First-principles data

Ag2MgSiS2TeSe (Cc, #9) by DFT-PBEsol → unit-cell volume 782.0 Å³, number of atoms in the cell 32
AlB3N4 (P63mc) by DFT-PBE → unit-cell volume 113.2 Å³, number of atoms in the cell 16
simple cubic tin by DFT-PBE → unit-cell volume 29.35 Å³, number of atoms in the cell 1
In2Ga3N5 (R3m) by SevenNet-l3i5+D3(BJ) (machine-learned potential) → unit-cell volume (hexagonal axes) 395.4 Å³, number of atoms in the cell 30